- YCrF6 (yttrium chromium fluoride) [R-3, #148]: r²SCAN+rVV10 (remark: other calculations of this phase find no net moment) magnetic moment 3.00 μB/formula unit
- Na2BrCl [R-3m]: r²SCAN+rVV10 magnetic moment 0.00 μB/formula unit